Y5In2O2 (Imma)
functional: r2SCAN, harmonic
band-edge frequency ratio f_upper/f_lower of the first phononic bandgap calculated with r2SCAN (1 if no gap exists): 1.28
r2SCAN ZPE: 32.5 meV/atom
r2SCAN vibrational entropy at 298 K: 314.1 J/(mol K)

tetragonal IrCsO4 (I41/a)
functional: harmonic phonons (r2SCAN, with PBEsol+U's Born charges)
band-edge frequency ratio f_upper/f_lower of the first phononic bandgap calculated with r2SCAN (1 if no gap exists): 1.7
r2SCAN ZPE: 51.8 meV/atom
r2SCAN vibrational entropy at 298 K: 222.0 J/(mol K)
lattice specific heat at 298 K in the harmonic approximation (r2SCAN): 121.8 J/(mol K)

monoclinic Ti2MnS6 (C2/m)
functional: r2SCAN+rVV10, harmonic
band-edge frequency ratio f_upper/f_lower of the first phononic bandgap calculated with r2SCAN (1 if no gap exists): 1
r2SCAN ZPE: 43.7 meV/atom
r2SCAN vibrational entropy at 298 K: 236.7 J/(mol K)

tetragonal Y2Ge2O7
functional: r2SCAN, harmonic
band-edge frequency ratio f_upper/f_lower of the first phononic bandgap calculated with r2SCAN (1 if no gap exists): 1.22
r2SCAN ZPE: 70.4 meV/atom
r2SCAN vibrational entropy at 298 K: 211 J/(mol K)